Computed values

Task: estimate the r2SCAN result for VSb(SeO<sub>3</sub>)<sub>4</sub> (P2<sub>1</sub>/c, no. 14).
Answer: mean Bader effective charge Q<sub>B</sub> of V 2.01 e, mean Bader effective charge Q<sub>B</sub> of Sb 3.12 e, mean Bader effective charge Q<sub>B</sub> of Se 2.11 e and mean Bader effective charge Q<sub>B</sub> of O -1.13 e

Task: estimate the r2SCAN result for Sr<sub>6</sub>Zn<sub>5</sub> (Immm, no. 71).
Answer: net magnetic moment μ 0.00 Bohr magnetons per atom

Q: What does vdW-DF-cx give for A15 Cr<sub>3</sub>Ir?
A: The formation energy from the elements is -0.06 eV atom⁻¹.

Q: What does r²SCAN+rVV10 give for luzonite-type In<sub>3</sub>GaAs<sub>4</sub> (P-43m, no. 215)?
A: The V<sub>zz</sub> at the In nucleus is 2.91 ×10²¹ V/m², the electric field gradient asymmetry η at the indium nucleus is 0.00, the abs(C<sub>Q</sub>) for In is 54.3 MHz, the max. NQR freq. (In) is 9.04 MHz, the V<sub>zz</sub> at the Ga nucleus is 0.00 ×10²¹ V/m² and the V<sub>zz</sub> at the As nucleus is 2.73 ×10²¹ V/m².

Task: estimate the r²SCAN with HSE06 band edges result for a Ca self-interstitial in CaCo<sub>2</sub>O<sub>4</sub> (Pnma, no. 62) (remark: further charges may be stable).
Answer: ε(2+/+) − E<sub>v</sub> 1.61 eV and E<sub>c</sub> − ε(2+/+) 1.95 eV

Task: estimate the r²SCAN+rVV10 shifted to the HSE06 gap result for C<sub>19</sub>H<sub>16</sub>N<sub>2</sub>OS (P1, no. 1).
Answer: RI at 589 nm (vibration direction 30° from a) 1.70, principal index of refraction at λ = 589 nm with vibration direction 33° from c 1.99 and real part of the refractive index at 589 nm with the electric field 53° off the b axis 2.11

Task: estimate the r2SCAN result for HgZnS<sub>2</sub> (Cm, no. 8) (remark: signs depend on the cell's orientation).
Answer: electronic term of the EO tensor element r<sub>42</sub> 2.54 pm/V, electronic term of the EO tensor element r<sub>11</sub> -3.43 pm/V, electronic term of the EO tensor element r<sub>23</sub> 2.60 pm/V, electronic term of the EO tensor element r<sub>62</sub> 1.61 pm/V, electronic term of the EO tensor element r<sub>31</sub> 2.01 pm/V and electronic term of the EO tensor element r<sub>21</sub> 1.57 pm/V

Q: What does r2SCAN give for Sn2TaNbS4 (P-6m2)?
A: The maximum ρλ over the transport axes is 117 ×10⁻¹⁶ Ω m².

Q: What does r²SCAN with HSE06 band edges give for As on Ge's site in B20 RuGe (P213) (in the growth that favours it most) (remark: further charges may be stable)?
A: The formation energy E<sub>f</sub> of the defect with charge +1 for a Fermi level at the top of the valence band is 0.14 eV.

Task: estimate the PET-MAD-S 1.6 (machine-learned potential) result for PdCd (Pnma, no. 62).
Answer: lowest optical phonon frequency at Γ (imaginary shown as negative) 50.09 cm^-1

Q: What does r2SCAN give for Au<sub>2</sub>O<sub>2</sub>(SO<sub>4</sub>) (Pc, no. 7)?
A: The calculated smallest same-k valence-to-conduction gap with SOC is 1.34 eV.

Task: estimate the PBEsol result for Fe<sub>2</sub>O<sub>3</sub> (R-3c, no. 167).
Answer: lowest optical phonon frequency at Γ (imaginary shown as negative) 180.4 cm^-1